Simulation summary

Crystal & Space group & Case & Theory & Remark & Result \\
\hline
triclinic NaClO4·2H2O & P-1, triclinic & holes & r2SCAN + SOC & The holes are so heavy that they may hop rather than move in bands, which the calculation assumes & thermoelectric power at 600 K and a carrier density of 1e+18 cm⁻³ 854 uV/K; thermoelectric power at 600 K and a carrier density of 1e+19 cm⁻³ 656 uV/K; thermoelectric power at 600 K and a carrier density of 1e+20 cm⁻³ 458 uV/K; thermoelectric power at 600 K and a carrier density of 1e+21 cm⁻³ 260 uV/K \\
monoclinic TeS2O8 & C2/m, monoclinic & holes & HSE06 + SOC & - & thermoelectric power at 600 K and a carrier density of 1e+18 cm⁻³ 800 uV/K; thermoelectric power at 600 K and a carrier density of 1e+19 cm⁻³ 601 uV/K; thermoelectric power at 600 K and a carrier density of 1e+20 cm⁻³ 403 uV/K; thermoelectric power at 600 K and a carrier density of 1e+21 cm⁻³ 201 uV/K \\
cubic BaSi2 & - & mobile electrons & HSE06 + SOC & - & thermoelectric power at 600 K and a carrier density of 1e+18 cm⁻³ 168 uV/K; thermoelectric power at 600 K and a carrier density of 1e+19 cm⁻³ -196 uV/K; thermoelectric power at 600 K and a carrier density of 1e+20 cm⁻³ -290 uV/K; thermoelectric power at 600 K and a carrier density of 1e+21 cm⁻³ -124 uV/K \\
Ca(OH)2-II & - & mobile electrons & HSE06 + SOC & - & thermoelectric power at 600 K and a carrier density of 1e+18 cm⁻³ -490 uV/K; thermoelectric power at 600 K and a carrier density of 1e+19 cm⁻³ -294 uV/K; thermoelectric power at 600 K and a carrier density of 1e+20 cm⁻³ -121 uV/K \\
hexagonal CaCdSn & P-62m, hexagonal & mobile electrons & HSE06 + SOC & - & thermoelectric power at 600 K and a carrier density of 1e+18 cm⁻³ -90 uV/K; thermoelectric power at 600 K and a carrier density of 1e+19 cm⁻³ -92 uV/K; thermoelectric power at 600 K and a carrier density of 1e+20 cm⁻³ -98 uV/K; thermoelectric power at 600 K and a carrier density of 1e+21 cm⁻³ -59 uV/K \\
triclinic BiInTa2O8 & P-1, triclinic & holes & HSE06 + SOC & The holes are so heavy that they may hop rather than move in bands, which the calculation assumes & thermoelectric power at 600 K and a carrier density of 1e+18 cm⁻³ 785 uV/K; thermoelectric power at 600 K and a carrier density of 1e+19 cm⁻³ 586 uV/K; thermoelectric power at 600 K and a carrier density of 1e+20 cm⁻³ 388 uV/K; thermoelectric power at 600 K and a carrier density of 1e+21 cm⁻³ 187 uV/K \\
Tl2O & R-3m & holes & r2SCAN + SOC & The undoped crystal's own electrons and holes change the coefficient by 10 μV/K or more up to 10¹⁸ per cm³ at 600 K and up to 10¹⁹ at 900 K, and the second set's often at heavier doping and lower temperature too. Those values, of which some even have their sign reversed, hang on the gap, and on giving electrons and holes the same relaxation time. r2SCAN usually makes a gap too narrow. HSE06 gives these bands a gap of 0.89 eV & thermoelectric power at 600 K and a carrier density of 1e+18 cm⁻³ 641 uV/K; thermoelectric power at 600 K and a carrier density of 1e+19 cm⁻³ 529 uV/K; thermoelectric power at 600 K and a carrier density of 1e+20 cm⁻³ 333 uV/K; thermoelectric power at 600 K and a carrier density of 1e+21 cm⁻³ 147 uV/K \\
tetragonal Zn2SiSe4 & I-42m, tetragonal & mobile electrons & r2SCAN + SOC & - & thermoelectric power at 600 K and a carrier density of 1e+18 cm⁻³ -401 uV/K; thermoelectric power at 600 K and a carrier density of 1e+19 cm⁻³ -212 uV/K; thermoelectric power at 600 K and a carrier density of 1e+20 cm⁻³ -80 uV/K \\
rhombohedral Ga7Te10 & R32, rhombohedral & holes & HSE06 & - & thermoelectric power at 600 K and a carrier density of 1e+18 cm⁻³ 659 uV/K; thermoelectric power at 600 K and a carrier density of 1e+19 cm⁻³ 460 uV/K; thermoelectric power at 600 K and a carrier density of 1e+20 cm⁻³ 260 uV/K; thermoelectric power at 600 K and a carrier density of 1e+21 cm⁻³ 46 uV/K \\
tetragonal ordered Ba0.8Sr0.2SnO3 & P4/mmm, tetragonal & holes & r2SCAN + SOC & - & thermoelectric power at 600 K and a carrier density of 1e+18 cm⁻³ 790 uV/K; thermoelectric power at 600 K and a carrier density of 1e+19 cm⁻³ 592 uV/K; thermoelectric power at 600 K and a carrier density of 1e+20 cm⁻³ 395 uV/K; thermoelectric power at 600 K and a carrier density of 1e+21 cm⁻³ 206 uV/K \\
hexagonal Ba(ClO4)2·3H2O & P6_3/m, hexagonal & holes & HSE06 + SOC & The holes are so heavy that they may hop rather than move in bands, which the calculation assumes & thermoelectric power at 600 K and a carrier density of 1e+18 cm⁻³ 825 uV/K; thermoelectric power at 600 K and a carrier density of 1e+19 cm⁻³ 627 uV/K; thermoelectric power at 600 K and a carrier density of 1e+20 cm⁻³ 428 uV/K; thermoelectric power at 600 K and a carrier density of 1e+21 cm⁻³ 228 uV/K \\
monoclinic Li2BeSiO4 & Pc, monoclinic & mobile electrons & r2SCAN + SOC & - & thermoelectric power at 600 K and a carrier density of 1e+18 cm⁻³ -510 uV/K; thermoelectric power at 600 K and a carrier density of 1e+19 cm⁻³ -314 uV/K; thermoelectric power at 600 K and a carrier density of 1e+20 cm⁻³ -137 uV/K \\
rhombohedral ordered CdTe0.5Se0.5 & R3m, rhombohedral & mobile electrons & r2SCAN + SOC & The undoped crystal's own electrons and holes change the coefficient by 10 μV/K or more up to 10¹⁸ per cm³ at 900 K, and the second set's often at heavier doping and lower temperature too. Those values hang on the gap, and on giving electrons and holes the same relaxation time. r2SCAN usually makes a gap too narrow. HSE06 gives these bands a gap of 0.77 eV & thermoelectric power at 600 K and a carrier density of 1e+18 cm⁻³ -281 uV/K; thermoelectric power at 600 K and a carrier density of 1e+19 cm⁻³ -124 uV/K \\
hexagonal Ca2CuZn2P3 & P6_3/mmc, hexagonal & holes & HSE06 + SOC & - & thermoelectric power at 600 K and a carrier density of 1e+18 cm⁻³ 541 uV/K; thermoelectric power at 600 K and a carrier density of 1e+19 cm⁻³ 345 uV/K; thermoelectric power at 600 K and a carrier density of 1e+20 cm⁻³ 162 uV/K \\
Ag2HfTeO6 & R3 & electrons & r2SCAN + SOC & - & thermoelectric power at 600 K and a carrier density of 1e+18 cm⁻³ -456 uV/K; thermoelectric power at 600 K and a carrier density of 1e+19 cm⁻³ -262 uV/K; thermoelectric power at 600 K and a carrier density of 1e+20 cm⁻³ -100 uV/K \\
orthorhombic CaRh2B2 & Fddd, orthorhombic & holes & HSE06 + SOC & - & thermoelectric power at 600 K and a carrier density of 1e+18 cm⁻³ 7 uV/K; thermoelectric power at 600 K and a carrier density of 1e+19 cm⁻³ 8 uV/K; thermoelectric power at 600 K and a carrier density of 1e+20 cm⁻³ 9 uV/K; thermoelectric power at 600 K and a carrier density of 1e+21 cm⁻³ 22 uV/K \\